First-principles data

r2SCAN meta-GGA predicts that LiIO3 [Pna21] has a Frohlich constant for electrons of 2.96, a binding energy of the electron polaron of 182 meV, an electron effective mass including polaronic renormalisation of 2.6 m₀, a hole–LO-phonon Fröhlich coupling αh of 5.16, a polaronic binding energy of a hole of 329 meV and a mean polar LO phonon energy of 59 meV. r2SCAN meta-GGA gives Mg₃SeS₂ [Cc, No. 9] a Frohlich constant for electrons of 0.828, a binding energy of the electron polaron of 41 meV, an electron effective mass including polaronic renormalisation of 0.30 m₀ and a mean polar LO phonon energy of 50 meV. r2SCAN meta-GGA predicts that Li₂PtO₃ [C2/m, No. 12] has a Frohlich constant for electrons of 2.65, a binding energy of the electron polaron of 163 meV, an electron effective mass including polaronic renormalisation of 2.3 m₀ and a mean polar LO phonon energy of 60 meV. r2SCAN meta-GGA predicts that RbNaO [P4/nmm, No. 129] has a Frohlich constant for electrons of 2.69, a binding energy of the electron polaron of 107 meV, an electron effective mass including polaronic renormalisation of 0.59 m₀, a hole–LO-phonon Fröhlich coupling αh of 8.03 and a mean polar LO phonon energy of 38 meV. r2SCAN meta-GGA gives Cs₂CdV₂O₆Cl₂ [Cm, No. 8] a Frohlich constant for electrons of 15.3, a hole–LO-phonon Fröhlich coupling αh of 5.57 and a mean polar LO phonon energy of 28 meV. r2SCAN meta-GGA gives Ca3Al3N5 [P-1] a Frohlich constant for electrons of 1.46, a binding energy of the electron polaron of 87 meV, an electron effective mass including polaronic renormalisation of 0.51 m₀, a hole–LO-phonon Fröhlich coupling αh of 3.46 and a polaronic binding energy of a hole of 215 meV. r2SCAN+rVV10 and r2SCAN gives MgHg₂S₃ [Cmc2₁, No. 36] a Frohlich constant for electrons of 0.754, a binding energy of the electron polaron of 20 meV, an electron effective mass including polaronic renormalisation of 0.17 m₀, a hole–LO-phonon Fröhlich coupling αh of 1.84, a polaronic binding energy of a hole of 51 meV and a polaron effective mass mp* (holes) of 1.5 m₀. r2SCAN meta-GGA gives LiDyO2 [P21/c] a Frohlich constant for electrons of 1.93, a binding energy of the electron polaron of 141 meV, an electron effective mass including polaronic renormalisation of 0.68 m₀ and a mean polar LO phonon energy of 71 meV. r2SCAN+rVV10 and r2SCAN gives Ag2In2Se3S [C2] a Frohlich constant for electrons of 0.295, a binding energy of the electron polaron of 6.9 meV, an electron effective mass including polaronic renormalisation of 0.10 m₀, a hole–LO-phonon Fröhlich coupling αh of 0.588, a polaronic binding energy of a hole of 14 meV and a mean polar LO phonon energy of 23 meV. r2SCAN meta-GGA predicts that BiAl(BO₃)₂ [C2, No. 5] has a Frohlich constant for electrons of 2.78, a binding energy of the electron polaron of 176 meV, an electron effective mass including polaronic renormalisation of 1.5 m₀, a hole–LO-phonon Fröhlich coupling αh of 4.87, a polaronic binding energy of a hole of 318 meV and a mean polar LO phonon energy of 61 meV. r2SCAN meta-GGA gives SrRh₂(P₂O₇)₂ [P1̄, No. 2] a Frohlich constant for electrons of 3.78, a binding energy of the electron polaron of 199 meV, an electron effective mass including polaronic renormalisation of 4.6 m₀, a hole–LO-phonon Fröhlich coupling αh of 5.37, a polaronic binding energy of a hole of 301 meV and a mean polar LO phonon energy of 51 meV. r2SCAN meta-GGA predicts that Bi3TiSbO9 [P21] has a Frohlich constant for electrons of 3.89, a binding energy of the electron polaron of 215 meV, a hole–LO-phonon Fröhlich coupling αh of 5.73 and a mean polar LO phonon energy of 52 meV.